ordered Al0.5In0.5Te [No. 23] by DFT-HSE06 (remark: doubtful: the cell and its end members may not have kept one structure) → formation energy referenced to the I4/mcm phases of InTe and AlTe 11.82 meV per atom